Formula; Symmetry; System; Method; Distance from Ti to its farthest first-shell neighbor [angstrom]; Average strain perpendicular to the loading direction [%]
Sn3Pt2IrRu3Ti3; No. 44; uniaxial strain ε = +1.5% along [100]; DFT (r2SCAN); 2.962; -0.528